DFT-r2SCAN run on cubic Y-Mg-Au compound Y6Mg23Au (Fm-3m, no. 225) finished: Vzz at the Y nucleus = -0.95 ×10²¹ V/m², electric field gradient asymmetry η at the yttrium nucleus = 0.00, Vzz at the Au nucleus = 0.00 ×10²¹ V/m²
DFT-r2SCAN run on Ca3Sn2N2 (I4/mmm) finished: Vzz at the Sn nucleus = -17.2 ×10²¹ V/m², electric field gradient asymmetry η at the tin nucleus = 0.00, Vzz at the N nucleus = 5.10 ×10²¹ V/m², electric field gradient asymmetry η at the nitrogen nucleus = 0.00, magnitude of CQ(N) = 2.52 MHz, highest ν_NQR(N) = 1.89 MHz
r2SCAN+rVV10 run on orthorhombic Sr-Pd-Pt compound Sr6PdPt (Amm2, no. 38) finished: Vzz at the Pd nucleus = 4.31 ×10²¹ V/m², electric field gradient asymmetry η at the palladium nucleus = 0.91, magnitude of CQ(Pd) = 68.7 MHz, highest ν_NQR(Pd) = 18.4 MHz
DFT-r2SCAN run on CaY12Co6 (Im-3) finished: Vzz at the Ca nucleus = 0.00 ×10²¹ V/m², Vzz at the Y nucleus = -5.28 ×10²¹ V/m², electric field gradient asymmetry η at the yttrium nucleus = 0.04, Vzz at the Co nucleus = -3.64 ×10²¹ V/m², electric field gradient asymmetry η at the cobalt nucleus = 0.75, magnitude of CQ(Co) = 37.0 MHz
DFT-r2SCAN run on trigonal KAgGeF6 (P312, no. 149) finished: Vzz at the K nucleus = 0.149 ×10²¹ V/m², electric field gradient asymmetry η at the potassium nucleus = 0.00, magnitude of CQ(K) = 0.218 MHz, highest ν_NQR(K) = 0.109 MHz, Vzz at the Ag nucleus = 6.32 ×10²¹ V/m², electric field gradient asymmetry η at the silver nucleus = 0.00
r2SCAN+rVV10 run on orthorhombic Sr3SbP (Pnma, no. 62) finished: Vzz at the Sb nucleus = -5.02 ×10²¹ V/m², electric field gradient asymmetry η at the antimony nucleus = 0.27, magnitude of CQ(Sb) = 65.9 MHz, highest ν_NQR(Sb) = 19.5 MHz, Vzz at the P nucleus = 1.73 ×10²¹ V/m², electric field gradient asymmetry η at the phosphorus nucleus = 0.87
DFT-r2SCAN run on YMgRhIn3 (Pmma) finished: Vzz at the Y nucleus = -6.04 ×10²¹ V/m², electric field gradient asymmetry η at the yttrium nucleus = 0.68, Vzz at the Mg nucleus = -2.99 ×10²¹ V/m², electric field gradient asymmetry η at the magnesium nucleus = 0.00, magnitude of CQ(Mg) = 14.4 MHz, highest ν_NQR(Mg) = 4.31 MHz
DFT-r2SCAN run on chalcopyrite magnesium silicon diphosphide finished: Vzz at the P nucleus = -6.60 ×10²¹ V/m², electric field gradient asymmetry η at the phosphorus nucleus = 0.94
r2SCAN+U run on CoMn2V3(PO4)6 (P1) finished: Vzz at the Co nucleus = 10.0 ×10²¹ V/m², electric field gradient asymmetry η at the cobalt nucleus = 0.26, magnitude of CQ(Co) = 102 MHz, highest ν_NQR(Co) = 21.7 MHz
DFT-r2SCAN run on YPdGe2 (Immm) finished: Vzz at the Pd nucleus = 3.63 ×10²¹ V/m², electric field gradient asymmetry η at the palladium nucleus = 0.68, magnitude of CQ(Pd) = 57.9 MHz, highest ν_NQR(Pd) = 16.2 MHz
DFT-r2SCAN run on monoclinic Cr-Ru compound CrRu2 (C2/m, no. 12) finished: Vzz at the Cr nucleus = -0.72 ×10²¹ V/m², electric field gradient asymmetry η at the chromium nucleus = 0.98, magnitude of CQ(Cr) = 2.61 MHz, highest ν_NQR(Cr) = 1.50 MHz
r2SCAN+rVV10 run on rhombohedral HfP2Se6 (R3, no. 146) finished: Vzz at the Hf nucleus = -10.6 ×10²¹ V/m², electric field gradient asymmetry η at the hafnium nucleus = 0.00, magnitude of CQ(Hf) = 865 MHz, highest ν_NQR(Hf) = 185 MHz
r2SCAN+rVV10 run on KMgInCl6 (P-31c) finished: Vzz at the K nucleus = -0.82 ×10²¹ V/m², electric field gradient asymmetry η at the potassium nucleus = 0.00, magnitude of CQ(K) = 1.20 MHz, highest ν_NQR(K) = 0.598 MHz, Vzz at the Mg nucleus = 0.022 ×10²¹ V/m², electric field gradient asymmetry η at the magnesium nucleus = 0.00
DFT-r2SCAN run on monoclinic Ta-V-Ru compound TaV3Ru6 (P2_1/m, no. 11) finished: Vzz at the Ta nucleus = 7.51 ×10²¹ V/m², electric field gradient asymmetry η at the tantalum nucleus = 0.55, magnitude of CQ(Ta) = 576 MHz, highest ν_NQR(Ta) = 119 MHz
DFT-r2SCAN run on tetragonal Fe-Rh-Pd compound Fe3Rh2Pd (P4/mmm, no. 123) finished: Vzz at the Rh nucleus = 2.39 ×10²¹ V/m², electric field gradient asymmetry η at the rhodium nucleus = 0.00, Vzz at the Pd nucleus = -1.74 ×10²¹ V/m², electric field gradient asymmetry η at the palladium nucleus = 0.00, magnitude of CQ(Pd) = 27.8 MHz, highest ν_NQR(Pd) = 8.34 MHz
DFT-r2SCAN run on TlCdO(AsO4) (C2/c) finished: Vzz at the Tl nucleus = -45.9 ×10²¹ V/m², electric field gradient asymmetry η at the thallium nucleus = 0.22, Vzz at the Cd nucleus = -18.5 ×10²¹ V/m², electric field gradient asymmetry η at the cadmium nucleus = 0.70, Vzz at the As nucleus = 2.80 ×10²¹ V/m², electric field gradient asymmetry η at the arsenic nucleus = 0.51